DFT results

We ran r²SCAN on ordered In0.5Ga0.5 (P4/mmm, no. 123) and found that its unit cell volume (2 atoms) is 44.38 Å³.
We ran r2SCAN+rVV10 on C14H13Cl2NO4 (P-1, no. 2) and found that its unit cell volume (68 atoms) is 691.6 Å³ and its volume per atom is 10.17 Å³.
We ran r2SCAN+rVV10 on Cs2Si2O3S2 (Cmc21, no. 36) and found that its unit cell volume (36 atoms) is 786.6 Å³.
We ran optB86b-vdW on CaCl2-type calcium bromide (Pnnm, no. 58) and found that its unit cell volume (6 atoms) is 192.5 Å³ and its volume per atom is 32.09 Å³.
When BAsO3 (Cc) is calculated with r²SCAN, the unit cell volume is 284.8 Å³ and the number of formula units Z is 4.
We ran GGA-PBEsol on the hafnium niobium oxide HfNbO4 (I41/a, no. 88) and found that its unit cell volume (Z = 4) is 257.2 Å³.
When Ni31Ge6Si6 (P3, no. 143) is calculated with r²SCAN, the unit cell volume (43 atoms) is 473.4 Å³.
When AgCuAlGaSe4 (Pm, no. 6) is calculated with GGA-PBEsol, the unit cell volume is 182.1 Å³, the number of atoms in the cell is 8 and the volume per atom is 22.77 Å³.
When titanium (Im-3m, no. 229) is calculated with r²SCAN, the unit cell volume (2 atoms) is 34.41 Å³.
When the cesium cobalt sulfide CsCoS2 (Cmcm, no. 63) is calculated with r²SCAN, the unit cell volume (Z = 4) is 424.3 Å³.
We ran r²SCAN on intermetallic Ba2Pt9Ag2Cd6 (R-3m, no. 166) and found that its unit cell volume (hexagonal axes) is 1121 Å³ and its number of formula units Z is 3.
We ran PET-OMat-S (machine-learned potential) on Zr4Pt4Si3Ge (Pm, no. 6) and found that its unit cell volume is 201.0 Å³ and its number of formula units Z is 1.
When the calcium molybdenum oxide CaMo2O4 (I41/amd, no. 141) is calculated with SCAN+rVV10, the unit cell volume (28 atoms) is 334.0 Å³.
When TiSnO3 (R-3) is calculated with HSE06, the unit cell volume (hexagonal axes) is 520.2 Å³ and the number of atoms in the cell is 30.
We ran rev-vdW-DF2 on BiCdAsBr2 (P3m1) and found that its unit cell volume is 153.4 Å³ and its number of atoms in the cell is 5.
We ran SevenNet-0 (machine-learned potential) on AlAu (R-3m) and found that its unit cell volume (hexagonal axes) is 105.0 Å³, its number of atoms in the cell is 6 and its volume per atom is 17.50 Å³.
We ran SCAN+rVV10 on CuScSeTe (R3m, no. 160) and found that its unit cell volume (hexagonal axes) is 318.1 Å³ and its number of formula units Z is 3.
We ran rVV10 on PtCl2Br2 (P2/m, no. 10) and found that its unit cell volume is 123.6 Å³, its number of formula units Z is 1 and its volume per atom is 24.72 Å³.
When the hafnium indium nitride Hf3InN (Pm-3m, no. 221) is calculated with SCAN, the unit cell volume (5 atoms) is 86.76 Å³.
We ran r2SCAN+D4 on SiSeS (P2/m) and found that its unit cell volume is 120.4 Å³ and its number of formula units Z is 2.
When intermetallic Fe2Pt7 (P-62m, no. 189) is calculated with PET-OMat-S (machine-learned potential), the unit cell volume is 135.8 Å³ and the number of atoms in the cell is 9.
We ran r2SCAN+rVV10 on 1T-rhodium ditelluride (P-3m1, no. 164) and found that its unit cell volume is 72.33 Å³, its number of atoms in the cell is 3 and its volume per atom is 24.11 Å³.
We ran GGA-PBE on HfTiO2 (P-6) and found that its unit cell volume is 139.5 Å³ and its number of formula units Z is 3.
When Sr2Ag2PBi (P3m1, no. 156) is calculated with GGA-PBEsol, the unit cell volume is 155.0 Å³ and the number of atoms in the cell is 6.
We ran r²SCAN on the potassium rhodium germanide KRh2Ge2 (I4/mmm, no. 139) and found that its unit cell volume is 203.6 Å³ and its number of atoms in the cell is 10.
When the silver gold silicide AgAu5Si (P4/mmm, no. 123) is calculated with r2SCAN+D4, the unit cell volume (Z = 1) is 121.6 Å³.
We ran GGA-PBEsol on AuAg (P21/m) and found that its unit cell volume (4 atoms) is 67.27 Å³.
We ran r²SCAN on Nb4Mn2FeBe6 (R-3m) and found that its unit cell volume (hexagonal axes, Z = 3) is 478.9 Å³.
When PtGe (F-43m) is calculated with GGA-PBEsol, the unit cell volume is 174.9 Å³, the number of atoms in the cell is 8 and the volume per atom is 21.86 Å³.
When C10H12O4 (P21/c, no. 14) is calculated with r2SCAN+rVV10, the unit cell volume is 434.2 Å³ and the number of formula units Z is 2.
We ran HSE06 on Ba4ZnCd3Sn4 (Imm2) and found that its unit cell volume (24 atoms) is 814.6 Å³.
We ran r2SCAN+rVV10 on the actinium uranium hafnium sulfide AcUHfS6 (P-31c, no. 163) and found that its unit cell volume (18 atoms) is 484.2 Å³ and its volume per atom is 26.90 Å³.